Calculated properties

According to r2SCAN+rVV10, hexagonal Ru2B3(10-10) deposited on zircon-type HfSiO4(100) (remark: this method failed a lab check: work of separation) has a work of separation of 1.31 J/m². According to r²SCAN, Pt2AuIn in I4/mmm, #139 has a width of hyperbolic range of 0.00 eV and a mean interband ε2 from 800 to 2500 nm of 21.